Calculated properties

With r2SCAN meta-GGA, we obtain for ZnNiMg4 (space group I4/mcm) an energy above hull (E_hull) of 69 meV atom⁻¹, a crystal binding energy relative to isolated atoms of 2.22 eV per atom, an electronic density of states at the Fermi level N(EF) of 0.36 per eV per atom, an unrenormalised electronic heat capacity coefficient of 5.04 mJ/(mol K²) and a mass per unit volume of 3.33 g cm⁻³.
Calculations on ZrHfCN (space group R3m) with r2SCAN meta-GGA yield an energy above hull (E_hull) of 8 meV atom⁻¹, a crystal binding energy relative to isolated atoms of 7.66 eV per atom, an electronic density of states at the Fermi level N(EF) of 0.23 per eV per atom, an unrenormalised electronic heat capacity coefficient of 2.20 mJ/(mol K²), a mass per unit volume of 9.97 g cm⁻³ and an E_form (SOC) of -1.542 eV per atom.
Calculations on WMnPt14 (space group P4/mmm) with r2SCAN meta-GGA yield an energy above hull (E_hull) of 22 meV atom⁻¹, a crystal binding energy relative to isolated atoms of 5.90 eV per atom, an electronic density of states at the Fermi level N(EF) of 0.98 per eV per atom, an unrenormalised electronic heat capacity coefficient of 36.8 mJ/(mol K²), a mass per unit volume of 20.28 g cm⁻³ and an E_form (SOC) of -0.215 eV per atom.
With r2SCAN meta-GGA, we obtain for ZnPd3Sc4 (space group P4/mmm) an energy above hull (E_hull) of 1 meV atom⁻¹, a crystal binding energy relative to isolated atoms of 4.52 eV per atom, an electronic density of states at the Fermi level N(EF) of 0.59 per eV per atom, an unrenormalised electronic heat capacity coefficient of 11.20 mJ/(mol K²) and a mass per unit volume of 6.52 g cm⁻³.
With r2SCAN meta-GGA, we obtain for ZrGe2 (zirconium digermanide) (space group Fddd) an energy above hull (E_hull) of 90 meV atom⁻¹, a crystal binding energy relative to isolated atoms of 5.02 eV per atom, an electronic density of states at the Fermi level N(EF) of 0.33 per eV per atom, an unrenormalised electronic heat capacity coefficient of 2.31 mJ/(mol K²) and a mass per unit volume of 7.24 g cm⁻³.
With r²SCAN+rVV10, we obtain for CuInSn2Se5 (space group Cmc21) an energy above hull (E_hull) of 109 meV atom⁻¹, a crystal binding energy relative to isolated atoms of 3.41 eV per atom, an electronic density of states at the Fermi level N(EF) of 0.38 per eV per atom, an unrenormalised electronic heat capacity coefficient of 8.10 mJ/(mol K²), a mass per unit volume of 5.87 g cm⁻³ and an E_form (SOC) of -0.381 eV per atom.
With r2SCAN meta-GGA, we obtain for Ga2PdLi (space group Fm-3m) an energy above hull (E_hull) of 8 meV atom⁻¹, a crystal binding energy relative to isolated atoms of 3.36 eV per atom, an electronic density of states at the Fermi level N(EF) of 0.20 per eV per atom, an unrenormalised electronic heat capacity coefficient of 1.92 mJ/(mol K²) and a mass per unit volume of 7.37 g cm⁻³.
Calculations on La2NF (space group R-3m) with r2SCAN meta-GGA yield an energy above hull (E_hull) of 60 meV atom⁻¹, a crystal binding energy relative to isolated atoms of 5.66 eV per atom, an electronic density of states at the Fermi level N(EF) of 0.31 per eV per atom, an unrenormalised electronic heat capacity coefficient of 2.96 mJ/(mol K²) and a mass per unit volume of 7.04 g cm⁻³.
With r2SCAN meta-GGA, we obtain for SnCu5La12 (space group Immm) an energy above hull (E_hull) of 33 meV atom⁻¹, a crystal binding energy relative to isolated atoms of 4.07 eV per atom, an electronic density of states at the Fermi level N(EF) of 0.96 per eV per atom, an unrenormalised electronic heat capacity coefficient of 40.9 mJ/(mol K²), a mass per unit volume of 6.50 g cm⁻³ and an E_form (SOC) of -0.187 eV per atom.
With r2SCAN meta-GGA, we obtain for Nb2EuRa3O9 (space group P-3m1) an energy above hull (E_hull) of 0.0 meV atom⁻¹, a crystal binding energy relative to isolated atoms of 6.14 eV per atom, an electronic density of states at the Fermi level N(EF) of 0.26 per eV per atom, an unrenormalised electronic heat capacity coefficient of 9.0 mJ/(mol K²), a mass per unit volume of 8.16 g cm⁻³ and an E_form (SOC) of -3.138 eV per atom.
Calculations on Nb2InC (space group R-3m) with r2SCAN meta-GGA yield an energy above hull (E_hull) of 56 meV atom⁻¹, a crystal binding energy relative to isolated atoms of 6.19 eV per atom, an electronic density of states at the Fermi level N(EF) of 0.45 per eV per atom, an unrenormalised electronic heat capacity coefficient of 4.24 mJ/(mol K²) and a mass per unit volume of 8.14 g cm⁻³. In experiments on Nb2InC (P63/mmc), the Sommerfeld coefficient is 12.6 mJ/(mol K²) (polycrystal, low-temperature heat capacity) and the density is 8.3 g/cm³ (theoretical density from lattice parameters).
With r2SCAN meta-GGA, we obtain for Pd8AsP2 (space group Cm) an energy above hull (E_hull) of 44 meV atom⁻¹, a crystal binding energy relative to isolated atoms of 4.29 eV per atom, an electronic density of states at the Fermi level N(EF) of 0.38 per eV per atom, an unrenormalised electronic heat capacity coefficient of 9.9 mJ/(mol K²) and a mass per unit volume of 9.93 g cm⁻³.
Calculations on CoPd2Se2 (space group Ibam) with r2SCAN meta-GGA yield an energy above hull (E_hull) of 62 meV atom⁻¹, a crystal binding energy relative to isolated atoms of 3.85 eV per atom, an electronic density of states at the Fermi level N(EF) of 0.48 per eV per atom, an unrenormalised electronic heat capacity coefficient of 5.60 mJ/(mol K²) and a mass per unit volume of 8.91 g cm⁻³.
With r2SCAN meta-GGA, we obtain for Ir6Rh3Cr (space group P2_1/m) an energy above hull (E_hull) of 32 meV atom⁻¹, a crystal binding energy relative to isolated atoms of 6.34 eV per atom, an electronic density of states at the Fermi level N(EF) of 0.90 per eV per atom, an unrenormalised electronic heat capacity coefficient of 21.3 mJ/(mol K²), a mass per unit volume of 18.1 g cm⁻³ and an E_form (SOC) of -0.094 eV per atom.
With r2SCAN meta-GGA, we obtain for ZnAl6 (space group Cmcm) an energy above hull (E_hull) of 107 meV atom⁻¹, a crystal binding energy relative to isolated atoms of 3.18 eV per atom, an electronic density of states at the Fermi level N(EF) of 0.35 per eV per atom, an unrenormalised electronic heat capacity coefficient of 5.74 mJ/(mol K²) and a mass per unit volume of 3.28 g cm⁻³.
With r²SCAN+rVV10, we obtain for ZrAgTlTeSeS (space group P2_1/m) an energy above hull (E_hull) of 12 meV atom⁻¹, a crystal binding energy relative to isolated atoms of 4.25 eV per atom, an electronic density of states at the Fermi level N(EF) of 0.04 per eV per atom, an unrenormalised electronic heat capacity coefficient of 0.54 mJ/(mol K²), a mass per unit volume of 6.96 g cm⁻³ and an E_form (SOC) of -0.924 eV per atom.